Simulation summary

compound, space group, functional, result
Ti3MoRu4, Pmmm, r2SCAN+SOC, DOS near E_F (about ±0.2 eV) 0.747 states/eV per atom
orthorhombic Ga2PdMgLa, No. 44, r2SCAN, shear modulus 33.3 GPa; Young modulus 87.6 GPa; lateral contraction ratio ν 0.31; calculated density 6.50 g/cm³; bulk modulus 78.0 GPa; universal elastic anisotropy index 0.28